Calculated properties

[GGA-PBEsol] MgScGe2 (No. 123) (remark: doubtful): mean Fermi velocity = 6.688 10⁵ m/s
[DFT-LDA] SrCaZnGa (No. 216), in the unit cell of SrCaMgGa (remark: doubtful): mean Fermi velocity = 5.671 10⁵ m/s
[HSE] YbPd2Pt (No. 123), biaxially strained by -0.8% in the (001) plane: mean Fermi velocity = 2.359 10⁵ m/s, energy relative to the unstrained cell = 0.959 meV/atom, mean in-plane stress, positive in tension = -1.114 GPa
[r²SCAN] Ba3La (P4/mmm): mean Fermi velocity = 3.131 10⁵ m/s